DFT results

ordered Mg1.5Zn0.5Rh (Cmmm)
functional: r²SCAN
remark: elastically unstable
C11: 175 GPa
C12: 32.9 GPa
C13: 92.7 GPa
C22: 163 GPa
C23: 102 GPa
C33: 125 GPa

Sc5ZnAl4 (P4/mmm)
functional: r²SCAN
C11: 107 GPa
C12: 66.6 GPa
C13: 72.9 GPa
C33: 101 GPa
C44: 95.6 GPa
C66: 94.7 GPa